Computed values

crystal, symmetry, system, functional, remark, result
PtRu2, P-6m2, -, PET-OMat-S (machine-learned potential), -, lowest ω_opt(Γ) (< 0 if imaginary) 63.36 cm^-1
anatase TiO2, -, (Al_Ti–Mg_Ti) defect complex, r2SCAN, the host may rearrange around Al_Ti–Mg_Ti(0), metastable E(0/1-) - E_VBM 0.92 eV
Pt6RuFe, C2/m, -, r2SCAN, -, abs(m_spin) on Fe (SOC) 3.50 Bohr magnetons; abs(m_spin) on Ru (SOC) 1.22 Bohr magnetons
VP6O12, R-3, -, r2SCAN, -, ρ 2.54 g/cc; decomposition energy (negative if stable) 375 meV atom⁻¹; atomization energy per atom 4.84 eV per atom; D(E_F) 0.23 per eV per atom
Ta4C2AsP, P-6m2, -, r2SCAN, -, principal component of the electric field gradient at the carbon site 0.22 ×10²¹ V/m²; EFG asymmetry (C) 0.00; principal component of the electric field gradient at the arsenic site -1.68 ×10²¹ V/m²; EFG asymmetry (As) 0.00; magnitude of C_Q(As) 12.6 MHz; highest pure quadrupole resonance frequency of arsenic 6.30 MHz
Ni4Ta3Sr3, R-3m, -, r2SCAN, the magnetic order is undecided, net magnetic moment μ 0.0 μB per atom
amorphous AsSbSe (atomic ratio As:Sb:Se = 24:7:69), -, -, r²SCAN+rVV10, a learned potential made the glass, static dielectric constant ε_0 15.8
MnYF5, C2/c, -, r²SCAN+U, -, constant-volume specific heat capacity at 298 K 0.638 kJ/(kg K)
C5H5NO3S, P21/c, at 2 GPa, HSE06+D3(BJ), -, calculated minimum direct band gap 4.299 eV
rhombohedral Mo3Te4(01-12)/orthorhombic Ru2Si(010) stack, -, -, r²SCAN+rVV10, -, work of separation per unit area 1.45 J/m²; minimum distance across the interface d_min 2.43 Å; Φ(Mo3Te4) − Φ(Ru2Si) 0.42 eV
(001)-oriented FeV2Ge surface, Ama2, "outermost layer V, subsurface Ge", r2SCAN, -, work function Φ 3.9 eV
TmPmCl3, C2/m, -, r²SCAN+rVV10, -, conduction-band density-of-states effective mass 4.9 m_0; conduction-band effective DOS at 300 K 2.7e+20 per cm³; spacing of the two lowest CBs 0.01 eV; effective mass (holes) 2.1 m_0; m_dh* 4.8 m_0; valence-band effective DOS at 300 K 2.6e+20 per cm³
ordered Y2P0.5As0.5Bi, P2/m, -, PET-OMat-S (machine-learned potential), -, lowest ω_opt(Γ) (< 0 if imaginary) 61.22 cm^-1
Sc3Ga, P63/mmc, -, PBEsol, -, calculated energy band gap 0.0 eV
TaCaK5P4, Cc, -, r²SCAN+rVV10, -, m_e* at 2° from c 2.0 m_0; electron effective mass along [010] 5.7 m_0; conduction-band effective mass 2° off the bc-plane normal 14 m_0
L12 SnPd3, Pm-3m, electron carriers, r²SCAN+SOC, "The undoped crystal's own electrons and holes change the coefficient by 10 μV/K or more up to 10²¹ per cm³ at 300 K, up to 10²¹ at 600 K and up to 10²¹ at 900 K, and the second set's often at heavier doping and lower temperature too. Those values, of which some even have their sign reversed, hang on the overlap, and on giving electrons and holes the same relaxation time", "Seebeck coefficient (1e+18 cm⁻³ doping, 300 K) 43 μV K⁻¹; Seebeck coefficient (1e+19 cm⁻³ doping, 300 K) 43 μV K⁻¹; Seebeck coefficient (1e+20 cm⁻³ doping, 300 K) 42 μV K⁻¹; Seebeck coefficient (1e+21 cm⁻³ doping, 300 K) 1 μV K⁻¹"
Tl2KF7, Cmmm, -, r2SCAN, -, "calculated direct gap E_g,dir with spin-orbit coupling included 2.76 eV"
ordered Sr0.25Ca0.75HfO3, Pm, p-type transport, HSE06+SOC, -, "Seebeck coefficient (1e+18 cm⁻³ doping, 300 K) 624 μV K⁻¹; Seebeck coefficient (1e+19 cm⁻³ doping, 300 K) 428 μV K⁻¹; Seebeck coefficient (1e+20 cm⁻³ doping, 300 K) 247 μV K⁻¹; Seebeck coefficient (1e+21 cm⁻³ doping, 300 K) 112 μV K⁻¹"
CuAg4Cl8, C2/m, -, r²SCAN+rVV10, -, net magnetic moment μ 0.0 μB per atom
Sn3Pt4MgCa2, P-4m2, -, r2SCAN, -, platinum 5d occupation number per atom 9.2; normalized first moment of the occupied Pt 5d projected density of states about E_F -3.43 eV; tin 5s occupation number per atom 1.5; normalized first moment of the occupied Sn 5s projected density of states about E_F -7.98 eV; tin 5p occupation number per atom 3.1; normalized first moment of the occupied Sn 5p projected density of states about E_F -3.46 eV
(111)-oriented Pb3Th surface, Pm-3m, -, r2SCAN, -, "r2SCAN E_ads(H2O, molecular) -0.86 eV"
SnCdGeAsP, P1, -, r2SCAN, -, net magnetic moment μ 0.0 μB per atom
AlIn2Ba8, Immm, -, r2SCAN, -, ΔE_f -0.2 eV per atom
BaSrTiSe4, P21/m, "Nb substituting for Ti, 1 in 4", PBEsol, -, calculated largest spacing between adjacent energy levels near the Fermi level 1.462 eV; calculated E_LUMO − E_HOMO 0.000 eV